First-principles data

We ran GGA-PBEsol on CaNa2SiO4 (Pc, No. 7) and found that its unit-cell volume (16 atoms) is 227.4 Å³ and its volume per atom is 14.21 Å³. We ran r²SCAN on Rb2HgSnSe4 (I-42m) and found that its unit-cell volume is 499.2 Å³ and its number of atoms in the cell is 16. When InB4P3Sb2 (R3m) is calculated with rev-vdW-DF2, the unit-cell volume (hexagonal axes, Z = 3) is 505.4 Å³ and the volume per atom is 16.85 Å³. We ran r²SCAN on intermetallic Y6IrAg5 (Cmmm, No. 65) and found that its unit-cell volume is 554.4 Å³, its number of atoms in the cell is 24 and its volume per atom is 23.10 Å³. We ran HSE06+D3 on rubidium oxide (Rb2O) (P-3m1, No. 164) and found that its unit-cell volume is 78.30 Å³, its number of formula units Z is 1 and its volume per atom is 26.10 Å³. We ran GGA-PBEsol on Mg (Fm-3m, No. 225) and found that its unit-cell volume is 90.57 Å³ and its number of atoms in the cell is 4. We ran r²SCAN on FeAsTe (P21/c) and found that its unit-cell volume is 214.7 Å³ and its number of atoms in the cell is 12. When Ta2Si3Ge5 (R3m, No. 160) is calculated with PET-OMat-S (machine-learned potential), the unit-cell volume (hexagonal axes) is 683.8 Å³ and the number of formula units Z is 3. When RbHB2P2O9 (P21/c) is calculated with r²SCAN, the unit-cell volume is 723.0 Å³ and the number of formula units Z is 4. When magnesium silver fluoride (Mg2AgF5) (Cmcm, No. 63) is calculated with r2SCAN+D3(BJ), the unit-cell volume is 389.6 Å³ and the number of atoms in the cell is 32. When intermetallic TaZn3 (Pm-3m, No. 221) is calculated with vdW-DF2, the unit-cell volume (4 atoms) is 63.48 Å³. We ran GGA-PBEsol on hcp Al and found that its unit-cell volume (2 atoms) is 32.58 Å³. When lithium chromium vanadium oxide (Li4CrV3O8) (R-3m, No. 166) is calculated with r2SCAN+U, the unit-cell volume (hexagonal axes) is 427.2 Å³ and the number of formula units Z is 3. When Mg2CdZnO4 (I-42m) is calculated with AM05, the unit-cell volume (16 atoms) is 209.3 Å³. When Cr2Ni2Ge2O9 (P-3c1, No. 165) is calculated with r2SCAN+U, the unit-cell volume (30 atoms) is 291.9 Å³. We ran rVV10 on GeSi2C2Sn (P3m1, No. 156) and found that its unit-cell volume is 96.15 Å³ and its number of formula units Z is 1.